First-principles data

According to r2SCAN+rVV10, C10H8N2O8 in P21/c has a per-atom electron population of the occupied N(2p) states of 3.1 and an occupied N 2p band centre relative to the VBM of -5.76 eV. At the r2SCAN meta-GGA level, La₃PdGe₃ in C2/m, monoclinic shows a per-atom electron population of the occupied Ge(4s) states of 1.3, a normalized first moment of the occupied Ge 4s projected density of states about E_F of -8.46 eV, a per-atom electron population of the occupied Ge(4p) states of 2.8 and a normalized first moment of the occupied Ge 4p projected density of states about E_F of -2.37 eV. At the r2SCAN meta-GGA level, Ba2PdPoO6 in Fm-3m shows a per-atom electron population of the occupied O(2p) states of 5.0 and an occupied O 2p band centre relative to the VBM of -2.98 eV. According to r2SCAN+rVV10, YAgTe₂ in Amm2, orthorhombic has a per-atom electron population of the occupied Ag(4d) states of 9.8, a normalized first moment of the occupied Ag 4d projected density of states about E_F of -4.54 eV, a per-atom electron population of the occupied Y(4d) states of 2.0, a per-atom electron population of the occupied Te(5s) states of 1.8, a normalized first moment of the occupied Te 5s projected density of states about E_F of -11.29 eV and a per-atom electron population of the occupied Te(5p) states of 4.6. According to r2SCAN meta-GGA, Nb₃Mn₄Al in P4/mmm, tetragonal has a per-atom electron population of the occupied Nb(4d) states of 4.3, a normalized first moment of the occupied Nb 4d projected density of states about E_F of -2.69 eV, a per-atom electron population of the occupied Mn(3d) states of 5.8, a normalized first moment of the occupied Mn 3d projected density of states about E_F of -2.41 eV, a per-atom electron population of the occupied Al(3p) states of 2.6 and a normalized first moment of the occupied Al 3p projected density of states about E_F of -3.54 eV. At the r2SCAN meta-GGA level, Ca₂Rh₅InAs₂ in P4/mbm, tetragonal shows a per-atom electron population of the occupied As(4s) states of 1.6, a normalized first moment of the occupied As 4s projected density of states about E_F of -12.77 eV, a per-atom electron population of the occupied As(4p) states of 3.5 and a normalized first moment of the occupied As 4p projected density of states about E_F of -5.17 eV. At the r2SCAN+rVV10 level, Y₄Bi₃P in Cmmm, orthorhombic shows a per-atom electron population of the occupied Y(4d) states of 1.9, a per-atom electron population of the occupied Bi(6s) states of 1.6, a normalized first moment of the occupied Bi 6s projected density of states about E_F of -10.81 eV, a per-atom electron population of the occupied Bi(6p) states of 3.8, a normalized first moment of the occupied Bi 6p projected density of states about E_F of -2.25 eV and a per-atom electron population of the occupied P(3p) states of 4.1. According to r2SCAN+rVV10, La₅Zn₂O₂ in Ima2, orthorhombic has a per-atom electron population of the occupied O(2p) states of 4.7 and a normalized first moment of the occupied O 2p projected density of states about E_F of -5.29 eV. At the r2SCAN meta-GGA level, Zr2AgAl3 in R-3m shows a per-atom electron population of the occupied Zr(4d) states of 3.1, a normalized first moment of the occupied Zr 4d projected density of states about E_F of -1.60 eV, a per-atom electron population of the occupied Ag(4d) states of 9.7, a normalized first moment of the occupied Ag 4d projected density of states about E_F of -5.94 eV, a per-atom electron population of the occupied Al(3p) states of 2.4 and a normalized first moment of the occupied Al 3p projected density of states about E_F of -3.28 eV. At the r2SCAN meta-GGA level, La₂AuGa₇ in P4̄m2, tetragonal shows a per-atom electron population of the occupied Ga(4s) states of 1.0, a normalized first moment of the occupied Ga 4s projected density of states about E_F of -7.06 eV, a per-atom electron population of the occupied Ga(4p) states of 2.1 and a normalized first moment of the occupied Ga 4p projected density of states about E_F of -3.73 eV. According to r2SCAN+rVV10, lanthanum sulfochloride in P2₁/c, monoclinic has a per-atom electron population of the occupied La(5d) states of 1.7, a per-atom electron population of the occupied La(4f) states of 0.2, an occupied La 4f band centre relative to the VBM of -1.27 eV, a per-atom electron population of the occupied S(3p) states of 4.7, an occupied S 3p band centre relative to the VBM of -1.21 eV and a per-atom electron population of the occupied Cl(3p) states of 5.5. According to r2SCAN+rVV10, Fr₂ZrBr₆ in Fm3̄m, cubic has a per-atom electron population of the occupied Zr(4d) states of 2.5, a per-atom electron population of the occupied Br(4p) states of 5.5 and an occupied Br 4p band centre relative to the VBM of -1.24 eV. According to r2SCAN meta-GGA, LaMgCu₂ in R3̄m, rhombohedral has a per-atom electron population of the occupied La(5d) states of 2.7, a normalized first moment of the occupied La 5d projected density of states about E_F of -1.90 eV, a per-atom electron population of the occupied La(4f) states of 0.2, a normalized first moment of the occupied La 4f projected density of states about E_F of -1.77 eV, a per-atom electron population of the occupied Cu(3d) states of 9.7 and a normalized first moment of the occupied Cu 3d projected density of states about E_F of -3.15 eV. At the r2SCAN+U level, iron(III) arsenate in P1̄, triclinic shows a per-atom electron population of the occupied O(2p) states of 5.0 and an occupied O 2p band centre relative to the VBM of -2.39 eV. At the r2SCAN+U level, Ba₂MnHfO₆ in Fm3̄m, cubic shows a per-atom electron population of the occupied Ba(5p) states of 5.9, an occupied Ba 5p band centre relative to the VBM of -10.06 eV, a per-atom electron population of the occupied Mn(3d) states of 4.8, an occupied Mn 3d band centre relative to the VBM of -3.86 eV, a per-atom electron population of the occupied Hf(5d) states of 1.9 and an occupied Hf 5d band centre relative to the VBM of -2.93 eV. According to r2SCAN+rVV10, Rb₂Y₂PaSe₆ in C2/m, monoclinic has a per-atom electron population of the occupied Rb(4p) states of 6.0, an occupied Rb 4p band centre relative to the VBM of -11.94 eV, a per-atom electron population of the occupied Y(4d) states of 1.7, a per-atom electron population of the occupied Pa(6d) states of 2.4, a per-atom electron population of the occupied Pa(5f) states of 1.8 and an occupied Pa 5f band centre relative to the VBM of -1.06 eV.